Computed values

r2SCAN+rVV10 gives C2H24Co2N22O8 [P-1] a mean Bader charge (Co) of 1.29 e, a mean Bader charge (C) of 1.47 e, a mean Bader charge (O) of -0.57 e, a mean Bader charge (N) of -0.53 e and a mean Bader charge (H) of 0.45 e. HSE06 with r2SCAN's spin-orbit shift predicts that monolayer PtTeS stacked on monolayer phosphorene (remark: unreliable, as it has next to no gap) has a theoretical lower sheet's gap of 1.554 eV and a theoretical upper sheet's gap of 1.230 eV. r²SCAN gives O<sub>6</sub>SnV<sub>2</sub> [C2/m] a states at Fermi level with spin-orbit coupling of 0.19 per eV per atom. r²SCAN gives the Sn 3d core level of α-PbO2-type O<sub>2</sub>Sn (reference: white tin, in space group 141) a binding energy from the valence band top of 484.31 eV, a binding energy shift of -0.59 eV, an initial state part of the shift of -2.40 eV and a screening part of the shift of 1.82 eV. r²SCAN gives CuLa<sub>3</sub>O [Pnma] a states at the Fermi level of 0.63 per eV per atom. r2SCAN+U+rVV10 gives NiC<sub>4</sub>O<sub>4</sub>·6H<sub>2</sub>O [P2<sub>1</sub>/c] a net magnetic moment of 0.07 μB per atom. r²SCAN gives Ce2Ac3UN6 [C2/m] an electrons per atom (filled shells, Ce 5d) of 1.6, a band centre from the Fermi level (filled shells, Ce 5d) of -2.87 eV, an electrons per atom (filled shells, Ce 4f) of 1.0, a band centre from the Fermi level (filled shells, Ce 4f) of -0.94 eV, an electrons per atom (filled shells, Ac 6d) of 1.5 and a band centre from the Fermi level (filled shells, Ac 6d) of -2.31 eV. r2SCAN+U+rVV10 predicts that K3Fe2Cl9 [P-3m1] has a gap slope with pressure of -7.4 meV/GPa, a theoretical gap slope with log volume of 0.19 eV, a theoretical least direct gap slope with log volume of 0.65 eV, a log moment slope with log volume of 0.06 and a hydrostatic bulk modulus of 26.4 GPa. r2SCAN+rVV10 gives the (10-10) surface of Ge<sub>3</sub>Se<sub>2</sub>Te [P3m1] (a half-occupied layer of GeSe termination above GeTe and, on the other side, a half-occupied layer of GeSe termination above GeSe) a mean surface energy of 0.49 J/m² and a mean tensile surface stress averaged over directions of 0.3 N/m. HSE gives O<sub>6</sub>SiTeZn [P-31c] a theoretical band gap of 4.57 eV. r²SCAN gives Y3NiAlS7 [P63] a highest phonon frequency of 499 cm-1, a highest longitudinal phonon frequency at gamma of 498 cm-1, a mean phonon frequency of 217 cm-1, a Debye temperature of the mean phonon frequency of 417 K, a widest phonon gap of 71 cm-1 and a zero point energy of 40.4 meV/atom. r2SCAN+rVV10 shifted to the HSE06 gap predicts that NH4N5 [Pcca] has a refractive index at 589 nm (along a) of 1.68, a refractive index at 589 nm (along b) of 1.52 and a refractive index at 589 nm (along c) of 1.73. r²SCAN predicts that AgAuHg<sub>2</sub>S<sub>2</sub> [P-1] has a density of 8.755 g/cm³, a mean distance to the nearest neighbour of 2.372 Å and a mean distance from Ag to its 2 nearest neighbours of 2.399 Å. r²SCAN predicts that Al<sub>3</sub>BMgO<sub>9</sub>Si [Pnma] has an energy above hull of 0.0 meV/atom, a cohesive energy of 6.40 eV/atom and a density of 2.93 g/cm³. r2SCAN+U and HSE06 predicts that Sc2AlCrO6 [R3] has a static dielectric constant of 14.3. r²SCAN gives B<sub>3</sub>Nb<sub>2</sub> [Cmcm] a mean linear thermal expansion at 300 K of 5.5 ppm/K, a mean linear thermal expansion from 300 to 1000 K of 7.0 ppm/K, a fully quasi harmonic thermal expansion at 300 K of 5.6 ppm/K, a mean Gruneisen parameter at 300 K of 1.63, a thermal pressure at 300 K of 4.6 MPa/K and a zero point swelling of 0.70 % of volume.